NbC2 (P6/mmm)
functional: r2SCAN
unit cell volume: 27.23 Å³
number of formula units Z: 1

rhombohedral InAlSb$_2$ (R3m)
functional: PET-OMAD-S (machine-learned potential)
unit cell volume (hexagonal axes): 381.0 Å³
number of formula units Z: 3
volume per atom: 31.75 Å³

orthorhombic TiTaNbMo$_3$ (Cmm2)
functional: PET-OMat-S (machine-learned potential)
unit cell volume (Z = 2): 199.4 Å³

monoclinic Sc$_4$Hf$_2$C$_5$ (C2/m)
functional: r2SCAN
unit cell volume (22 atoms): 314.8 Å³

trigonal K$_5$NaSb$_2$ (P3m1)
functional: LDA
unit cell volume (8 atoms): 302.7 Å³

rhombohedral Na$_2$NiBeGa$_4$As$_3$ (R3m)
functional: r2SCAN
unit cell volume (hexagonal axes, Z = 3): 627.3 Å³
volume per atom: 19.01 Å³

hexagonal TaPdAl (P$\bar{6}$2c)
functional: r2SCAN
unit cell volume: 287.3 Å³
number of formula units Z: 6

rhombohedral Ti$_2$CoIr$_3$ (R$\bar{3}$m)
functional: PBEsol
unit cell volume (hexagonal axes, 18 atoms): 261.3 Å³

hexagonal ZrI$_3$ (P6$_3$/mcm)
functional: r2SCAN+D4
unit cell volume (Z = 2): 313.6 Å³

Ti3Sn9O16 (C222)
functional: r2SCAN
unit cell volume: 880.3 Å³
number of atoms in the cell: 56
volume per atom: 15.72 Å³

hexagonal TiS (P$\bar{6}$m2)
functional: PET-OMAD-S (machine-learned potential)
unit cell volume: 28.61 Å³
number of formula units Z: 1
volume per atom: 14.31 Å³

rhombohedral ScInS$_2$ (R3m)
functional: PBEsol
unit cell volume (hexagonal axes): 259.2 Å³
number of atoms in the cell: 12

cubic CsPbBr3 (Pm-3m)
functional: WC
unit cell volume (Z = 1): 202.9 Å³
volume per atom: 40.58 Å³

tetragonal Rb$_3$MnF$_5$ (P4/mbm)
functional: PBE+U
unit cell volume (18 atoms): 381.8 Å³
volume per atom: 21.21 Å³

tetragonal MnBi$_2$F$_{12}$ (I$\bar{4}$2d)
functional: PBE+U
unit cell volume (60 atoms): 1115 Å³

NaCl-type PuAs
functional: MACE-MPA-0 (machine-learned potential)
unit cell volume (8 atoms): 201.3 Å³